DFT results

formula, space group, theory, mass per unit volume [g cm⁻³], cohesive energy Ec [eV per atom], density of states at the Fermi energy [per eV per atom]
Li2Mn2Hg13O3 (lithium manganese mercury oxide), No. 12, DFT-r2SCAN, 11.32, 1.87, 0.29